SG4 run on ZnAu2Pd2 in Fmmm, #69 finished: unit cell volume = 302.8 Å³, number of formula units Z = 4
DFT-LDA run on In2Pd4CaSr3 in P1, #1 finished: unit cell volume (10 atoms) = 233.2 Å³